When amorphous Al58Sr22Hf20 oxide is calculated with r2SCAN+rVV10 (remark: a learned potential made the glass), the density is 4.81 g cm⁻³.

When the manganese rhodium boride Mn2RhB2 [Cmmm] (+3% [010]/[001] shear strain) is calculated with r2SCAN-L, the calculated band-gap energy is 0.00 eV.

We ran DFT-r2SCAN on Ti2Co3Ga intermetallic [R-3m] and found that its density is 7.535 g cm⁻³, its average nearest-neighbor distance is 2.471 Å, its a-axis length is 4.812 Å, its c lattice constant is 11.29 Å and its average of the 16 shortest interatomic distances from the Ti site is 2.812 Å.

We ran SevenNet-l3i5+D3(BJ) (machine-learned potential) on AsOF [P-1] (pressure: 2 GPa) and found that its lowest q = 0 optical phonon frequency ν_opt (minus sign if imaginary) is 96.29 cm⁻¹.

When Sc2CSb [P63/mmc] is calculated with DFT-r2SCAN, the density is 5.16 g cm⁻³, the formation energy ΔEcp relative to the most competing phases is 5 meV per atom, the cohesive energy is 5.43 eV/atom and the total DOS at the Fermi energy is 0.27 per eV per atom.

When AgGa3Al4 intermetallic [Imm2] is calculated with DFT-r2SCAN, the DOS(EF) is 0.35 per eV per atom.

When Te in place of N at the interface of TiN(111) on GaN(10-10) (0.76×10¹⁴ per cm²) is calculated with DFT-r2SCAN (remark: the contact is strongly strained; the reference site may not be converged; an idealized interface; this method failed its lab check on Si and Ge), the segregation energy from bulk GaN is -2.15 eV and the segregation energy from bulk TiN is -4.79 eV.

When ZrTi2Co3 [P4/mmm] is calculated with r2SCAN + SOC, the MAE/V is -0.15 MJ/m³, the magnetocrystalline anisotropy energy is -0.027 meV per magnetic atom and the spin-only saturation magnetization μ₀M_s is 0.39 T.

We ran DFT-r2SCAN on BaIr2Sn2 intermetallic [P4/nmm] and found that its intraband plasma frequency is 3.39 eV, its root-mean-square Fermi velocity is 4.43 ×10⁵ m/s, its λ × ρ0 is 20.1 ×10⁻¹⁶ Ω m², its smallest intraband plasma frequency is 1.80 eV, its largest principal value of ωp is 3.95 eV and its electrical resistivity times electron mean free path (ρ·λ) for transport along the best axis is 14.8 ×10⁻¹⁶ Ω m².

When Zr3C [Immm] is calculated with DFT-r2SCAN, the intraband plasma frequency is 3.56 eV, the root-mean-square Fermi velocity is 3.47 ×10⁵ m/s, the λ × ρ0 is 14.6 ×10⁻¹⁶ Ω m², the smallest intraband plasma frequency is 3.11 eV, the largest principal value of ωp is 4.23 eV and the electrical resistivity times electron mean free path (ρ·λ) for transport along the best axis is 11.2 ×10⁻¹⁶ Ω m².

We ran r2SCAN+rVV10 on In2SbP [I-42d] and found that its rms thermal displacement of In atoms parallel to c at 298 K is 0.114 Å, its r.m.s. amplitude of thermal vibration of In transverse to the c-axis at T = 298 K is 0.114 Å, its rms thermal displacement of Sb atoms parallel to c at 298 K is 0.111 Å, its r.m.s. amplitude of thermal vibration of Sb transverse to the c-axis at T = 298 K is 0.106 Å, its rms thermal displacement of P atoms parallel to c at 298 K is 0.101 Å and its r.m.s. amplitude of thermal vibration of P transverse to the c-axis at T = 298 K is 0.105 Å.

We ran DFT-r2SCAN on Sr3CaZn4 intermetallic [P4/mmm] and found that its Zn 3d orbital occupancy per atom is 10 and its occupied Zn 3d band center relative to the Fermi level is -7.18 eV.

We ran DFT-r2SCAN on the aluminum oxide Al2O3 [Pbca] (T = 300 K) and found that its upper cut-off frequency enclosing 50% of the integrated spectral thermal conductivity κ(ω) for 100 nm grains is 183 cm⁻¹ and its upper cut-off frequency enclosing 90% of the integrated spectral thermal conductivity κ(ω) for 100 nm grains is 403 cm⁻¹.

When Zr5Al [Cmmm] is calculated with DFT-r2SCAN, the density is 6.12 g cm⁻³, the formation energy ΔEcp relative to the most competing phases is 37 meV per atom, the cohesive energy is 5.51 eV/atom and the total DOS at the Fermi energy is 1.12 per eV per atom.

We ran r2SCAN+rVV10 on PON3F2 [P-1] and found that its heat of formation is -1.16 eV/atom.

When the barium silver sulfide BaAg2S2 [P-3m1] is calculated with DFT-r2SCAN, the highest infrared-active longitudinal optical mode frequency is 243 cm⁻¹.

We ran HSE06 + SOC on the GaAs/Ga0.25Al0.75As interface on a (001) GaAs substrate and found that its Ec(second layer) - Ec(first layer) is 0.223 eV, its Ev(first layer) - Ev(second layer) is 0.434 eV, its calculated band gap Eg of the first layer is 1.304 eV and its calculated band gap Eg of the second layer is 1.961 eV.

We ran DFT-PBEsol on the (001) face of FeB-type PtY and found that its work function φ is 3.28 eV.

We ran DFT-r2SCAN on CdLiPO4 [Pna21] (remark: signs depend on the cell's orientation) and found that its ionic Pockels tensor component r23^ion is -1.27 pm/V, its ionic Pockels tensor component r13^ion is -0.66 pm/V, its ionic Pockels tensor component r42^ion is -0.25 pm/V, its ionic Pockels tensor component r33^ion is -0.30 pm/V and its ionic Pockels tensor component r51^ion is -0.15 pm/V.

We ran DFT-HSE06 on the rubidium yttrium beryllium bromide RbYBe2Br8 [R-3] and found that its calculated direct band gap is 4.36 eV and its calculated band-gap energy (incl. SOC) is 4.30 eV.

We ran TASK on Pd incorporated on the Mg sublattice (Pd_Mg) in rocksaline MoMgN2 (1 in every 8 substituted) and found that its calculated maximum gap around the Fermi energy is 0.858 eV and its calculated occupied-unoccupied gap is 0.000 eV.

We ran DFT-PBEsol on MgCd2S2Se [Imm2] (remark: without LO-TO splitting) and found that its highest-frequency Γ mode without LO–TO splitting is 336 cm⁻¹.

We ran DFT-r2SCAN on Cs6O2ClBr [Cmmm] and found that its density is 4.214 g cm⁻³, its average nearest-neighbor distance is 3.055 Å, its a-axis length is 11.13 Å, its b is 11.14 Å, its c lattice constant is 6.009 Å and its average of the 2 shortest interatomic distances from the Cs site is 2.927 Å.

When C8H10N4 [P21/c] is calculated with r2SCAN+rVV10 shifted to the HSE06 gap, the photon energy hν at the 1 per micron onset of direct absorption is 3.98 eV, the calculated absorption threshold measured from the band-gap energy is 0.09 eV, the photon energy hν at the 10 per micron onset of direct absorption is 4.02 eV, the optical absorption coefficient for vertical transitions at a wavelength of 589 nm is 0.00 per μm and the ideal solar conversion efficiency of a 0.5 micron thick PV cell without phonon-assisted absorption is 0.0 %.

We ran r2SCAN+rVV10 on C9H16N2O3 [P-1] and found that its elastic tensor component C24 is -0.6 GPa, its elastic tensor component C25 is -1.2 GPa, its elastic tensor component C26 is -1.1 GPa, its elastic tensor component C34 is -1.3 GPa, its elastic tensor component C35 is 3.2 GPa and its elastic tensor component C36 is -3.0 GPa.

We ran DFT-r2SCAN on CoNi [R-3m] and found that its shear modulus is 99 GPa and its elastic modulus is 260 GPa. When CoNi (fcc, Fm-3m) is measured, the shear modulus is 69.6 GPa and the Young's modulus is 183.4 GPa (tensile test).

We ran r2SCAN+U on CoMnCrO4 [P4122] and found that its me* is 0.77 m₀.

We ran OFR2 on a neutral Si interstitial in Mg2IrSi2 [P4/mbm] (40-atom cell) and found that its N(E) within ~0.4 eV of EF is 0.185 states/eV per atom.

We ran r2SCAN+U+rVV10 on NiHN3O9 [Cc] and found that its E_exf is 9.6 meV/Å^2.

We ran HSE06 + SOC on free holes in Ga3Sr3Ge2SbO14 [P321] (remark: The holes are so heavy that they may hop rather than move in bands, which the calculation assumes) and found that its thermoelectric power at 300 K and a carrier density of 1e+18 cm⁻³ is 781 μV/K, its thermoelectric power at 300 K and a carrier density of 1e+19 cm⁻³ is 582 μV/K, its thermoelectric power at 300 K and a carrier density of 1e+20 cm⁻³ is 384 μV/K and its thermoelectric power at 300 K and a carrier density of 1e+21 cm⁻³ is 185 μV/K.

We ran DFT-r2SCAN on the platinum gallium silicide Pt3Ga2Si4 [P4/mbm] and found that its mean atomic volume is 16.0 Å³/atom.

We ran DFT-r2SCAN on the scandium gallium sulfide Sc8GaS4 [I4/m] and found that its B0 is 83 GPa.